Computed values

triclinic C₂₂H₃₈O₆ [#1] | HSE06 hybrid DFT | theoretical bandgap: 5.26 eV
zircon-type hafnium silicate | HSE06 hybrid DFT | theoretical bandgap: 7.28 eV [observed: HfSiO4 (amorphous): band gap 6.0 eV]